Y4Ru2Ag (space group R-3m) was studied in r2SCAN, where its elastic stiffness constant C11 equals 118 GPa, its elastic stiffness constant C12 equals 65.8 GPa, its elastic stiffness constant C13 equals 70.6 GPa, its elastic stiffness constant C33 equals 114 GPa, its elastic stiffness constant C44 equals 41.4 GPa and its elastic stiffness constant C14 equals 14.1 GPa.
Within HSE06, Ca1 F4 Sr1 (space group I4_1/amd) is found to have an electronic dielectric constant of 2.11, a n of 1.45, a linear birefringence of 0.001, a sub-bandgap reflectance of 0.034 and an electronic part of the polarisability (αel) of 5.72 Å³ per formula unit.
Within r2SCAN+rVV10 with HSE06 band edges, a Mg-on-Sb substitution (Mg_{Sb}) in O21 S6 Sb2 (space group P-1) (2i, frac. coords. 0.24 0.08 0.74, growth conditions minimizing the defect's E_form) (remark: further charges may be stable) is found to have a formation energy (EF = Eg/2) of 0.27 eV.
anosovite-type Ta3N5 was studied in r2SCANh, where its calculated Eg^dir equals 2.46 eV, its calculated electronic band gap Eg with SOC included equals 2.24 eV, its crystallographic density Dx equals 10.00 g/cm3 and its ΔE vs. competing phases equals -122 meV per atom. When it is measured, the density is 9.85 g/cm³.
GdYF6 (space group P-6) was studied in r2SCAN, where its Weiss temperature equals -0.53 K.
Within LDA, GeTeSe (space group P21/c) (remark: doubtful: it includes the strain energy of another functional's geometry) is found to have a formation energy from the elements of 0.0 eV atom⁻¹.
Ag1 Cu1 Ge1 Mg1 Te4 (space group I-4) (temperature: 900, bands: hse06, carriers: electrons, doping: 19) was studied in r2SCAN's bands fitted to HSE06's (with spin-orbit coupling), where its HSE06+SOC band gap of the bands used equals 0.88 eV.
Ni1 O2 Rb3 (space group P4_12_12) was studied in r2SCAN, where its Vzz at the Ni nucleus equals -16.4 ×10²¹ V/m², its asymmetry parameter of the electric field gradient at Ni equals 0.98, its size of the Ni NMR quadrupolar coupling CQ equals 64.2 MHz, its highest Ni NQR frequency equals 36.8 MHz, its Vzz at the O nucleus equals -4.19 ×10²¹ V/m² and its asymmetry parameter of the electric field gradient at O equals 0.24.
Au2 Ir1 Sc4 Zn1 (space group R-3m) was studied in r2SCAN, where its ε″ (interband, 3 eV) equals 9.4 and its ε″ (interband, 5 eV) equals 9.2.
Y2GeCl2 (space group P-3m1) was studied in r2SCAN+rVV10, where its me* in the ab plane equals 0.24 m_0 and its me* along c equals 1.0 m_0.
Within r2SCAN+rVV10, K2 Pb1 Pu1 Te4 (space group P2/m) is found to have a formation energy from the elements of -1.1 eV atom⁻¹.
the wurtzite CdTe(10-10) surface (15.8 Å thick film) was studied in LDA, where its surface electron affinity (EA) equals 4.4 eV. Experiment gives CdTe (F-43m) a surface electron affinity of 4.28 eV (p-type).